PBEsol predicts that PbHCl (space group P6$_{3}$/mmc) has a unit cell volume of 113.9 Å³ and a number of atoms in the cell of 6.

PBE+D4 gives Al$_{2}$SeS (space group P6$_{3}$mc) a unit cell volume of 183.2 Å³, a number of atoms in the cell of 8 and a volume per atom of 22.90 Å³.

PBE predicts that rutile germanium dioxide has a unit cell volume of 58.52 Å³ and a number of formula units Z of 2.

r2SCAN+rVV10 predicts that Ag$_{2}$InSe$_{3}$ (space group Cc) has a unit cell volume of 642.7 Å³, a number of formula units Z of 4 and a volume per atom of 26.78 Å³.

LAK predicts that Ba$_{2}$ScTaO$_{6}$ (space group P4/mmm) has a unit cell volume (10 atoms) of 144.1 Å³.

PET-OMat (a learned potential that was trained on PBE), at its own relaxed structure and not DFT's predicts that A-type praseodymium(III) oxide (space group P$\bar{3}$m1) has a unit cell volume of 80.65 Å³, a number of formula units Z of 1 and a volume per atom of 16.13 Å³.

r2SCAN gives SrZrSe$_{3}$ (strontium zirconium selenide) (space group Pnma) a unit cell volume (20 atoms) of 525.0 Å³ and a volume per atom of 26.25 Å³.

r2SCAN predicts that hexagonal lithium antimonide has a unit cell volume (8 atoms) of 157.9 Å³ and a volume per atom of 19.74 Å³.

r2SCAN+rVV10 gives Li$_{2}$V$_{5}$F$_{12}$ (space group P$\bar{3}$) a unit cell volume (19 atoms) of 221.2 Å³ and a volume per atom of 11.64 Å³.

PET-OMAD-S (machine-learned potential) predicts that Ga$_{7}$NSb$_{6}$ (space group I$\bar{4}$m2) has a unit cell volume of 709.3 Å³ and a number of atoms in the cell of 28.

LDA predicts that CdSn$_{4}$Se$_{5}$ (space group I4/m) has a unit cell volume (Z = 2) of 500.2 Å³ and a volume per atom of 25.01 Å³.

PET-OMat-S (machine-learned potential) predicts that NaVOH3 (space group P-1) (remark: not the ground state) has a unit cell volume of 131.4 Å³ and a number of atoms in the cell of 12.

PBE+U predicts that ilmenite-type manganese metastannate has a unit cell volume (hexagonal axes, Z = 6) of 377.4 Å³.

SCAN predicts that Rb$_{2}$PdBr$_{4}$ (rubidium tetrabromopalladate) (space group I4/mmm) has a unit cell volume of 519.9 Å³ and a number of atoms in the cell of 14.

SG4 gives GaAl4Sb2As3 (space group I-4m2) a unit cell volume of 500.5 Å³ and a number of formula units Z of 2.

PBEsol gives YBO$_{2}$Se (space group Cmc2$_{1}$) a unit cell volume of 382.0 Å³ and a number of formula units Z of 4.

optB88-vdW gives Ge2Sn4Se5Te (space group P3m1) a unit cell volume of 329.5 Å³ and a number of formula units Z of 1.

r2SCAN+rVV10 gives Rb$_{2}$KAg$_{3}$P$_{2}$ (space group R$\bar{3}$m) a unit cell volume (hexagonal axes, Z = 3) of 659.8 Å³.

r2SCAN gives Ca3Ag2Si4 (space group Pbam) a unit cell volume (18 atoms) of 390.1 Å³.

PBEsol+D3(BJ)-ATM gives U$_{2}$N$_{2}$Te (space group I4/mmm) a unit cell volume of 175.1 Å³ and a number of formula units Z of 2.

HISS gives TaRuAl (space group Cmcm) a unit cell volume (12 atoms) of 185.1 Å³.

r2SCAN gives Pd$_{8}$GeAs$_{2}$ (space group C2/m) a unit cell volume of 336.4 Å³, a number of atoms in the cell of 22 and a volume per atom of 15.29 Å³.

r2SCAN gives Cr$_{3}$Sn (space group P6$_{3}$/mmc) a unit cell volume (8 atoms) of 112.9 Å³.

PBEsol gives HfCrSi (space group Pnma) a unit cell volume of 176.9 Å³ and a number of formula units Z of 4.